First-principles data

DFT (r2SCAN) predicts that Au₂CHf₄N (space group P3̄m1) has a total DOS at the Fermi energy calculated with SOC of 0.53 per eV per atom.

DFT (r2SCAN) gives Co₂ScSn₂ (space group Pmmn) a total DOS at the Fermi energy calculated with SOC of 0.54 per eV per atom.

DFT (r2SCAN) gives FeV₆W (space group Amm2) a total DOS at the Fermi energy calculated with SOC of 0.88 per eV per atom and an E_coh (SOC) of 5.03 eV/atom.

DFT (r2SCAN) predicts that C₂CoNp (space group Amm2) has a total DOS at the Fermi energy calculated with SOC of 0.51 per eV per atom.

r²SCAN+rVV10 gives Bi₂Ir (space group Pnnm) a total DOS at the Fermi energy calculated with SOC of 0.35 per eV per atom.

DFT (r2SCAN) gives Pd2SnTe (space group P-6m2) a total DOS at the Fermi energy calculated with SOC of 0.33 per eV per atom.

DFT (r2SCAN) gives Ag₄IrSc₅ (space group P4/mmm) a total DOS at the Fermi energy calculated with SOC of 0.71 per eV per atom.

DFT (r2SCAN) gives Pd4BiSb (space group C2/m) a total DOS at the Fermi energy calculated with SOC of 0.39 per eV per atom.

DFT (r2SCAN) predicts that Sr5In2Bi (space group I4/mcm) has a total DOS at the Fermi energy calculated with SOC of 0.46 per eV per atom.

DFT (r2SCAN) gives CaGe₂IrRh (space group I4̄m2) a total DOS at the Fermi energy calculated with SOC of 0.26 per eV per atom.

DFT (r2SCAN) predicts that Au₅InZn₂ (space group Cmmm) has a total DOS at the Fermi energy calculated with SOC of 0.22 per eV per atom.

DFT (r2SCAN) gives ordered MgHf₀.₅Zr₄.₅ (space group P4/mmm) a total DOS at the Fermi energy calculated with SOC of 1.09 per eV per atom and an E_coh (SOC) of 4.94 eV/atom.

r²SCAN+rVV10 gives TlCeBr6 (space group R-3) a total DOS at the Fermi energy calculated with SOC of 0.35 per eV per atom.

DFT (r2SCAN) gives Al₃AuIr₂Zr₃ (space group P6̄2m) a total DOS at the Fermi energy calculated with SOC of 0.28 per eV per atom.

DFT (r2SCAN) gives IrMnRh₂ (space group P4/mmm) a total DOS at the Fermi energy calculated with SOC of 0.92 per eV per atom and an E_coh (SOC) of 5.26 eV/atom.

DFT (r2SCAN) predicts that IrTiZr (space group Imma) has a total DOS at the Fermi energy calculated with SOC of 0.76 per eV per atom and an E_coh (SOC) of 6.38 eV/atom.

DFT (r2SCAN) predicts that HfTiPd4 (space group C2/m) has a total DOS at the Fermi energy calculated with SOC of 0.50 per eV per atom.

DFT (r2SCAN) gives Rh₃W (space group P6₃/mmc) a total DOS at the Fermi energy calculated with SOC of 0.77 per eV per atom and an E_coh (SOC) of 6.11 eV/atom.

DFT (r2SCAN) predicts that HfIn₃NiRh₂Zr₂ (space group Amm2) has a total DOS at the Fermi energy calculated with SOC of 0.41 per eV per atom.

DFT (r2SCAN) predicts that Rh₇Sc₄Sn₆ (space group Im3̄m) has a total DOS at the Fermi energy calculated with SOC of 0.45 per eV per atom.

DFT (r2SCAN) gives Zr3Sn2 (space group P4/mbm) a total DOS at the Fermi energy calculated with SOC of 0.79 per eV per atom.

DFT (r2SCAN) predicts that BIrRh₂Sc (space group P4/mmm) has a total DOS at the Fermi energy calculated with SOC of 0.60 per eV per atom and an E_coh (SOC) of 6.19 eV/atom.

r²SCAN+rVV10 gives K4Np3HfS8 (space group R-3m) a total DOS at the Fermi energy calculated with SOC of 0.17 per eV per atom.

DFT (r2SCAN) predicts that Pt₁₂WZn₃ (space group P4/mmm) has a total DOS at the Fermi energy calculated with SOC of 0.80 per eV per atom and an E_coh (SOC) of 4.95 eV/atom.